formula & space group & method & calculated band gap [eV] \\
\hline
RhCsRb$_2$F$_6$ & Fm$\bar{3}$m & hybrid DFT (HSE06) & 4.79 \\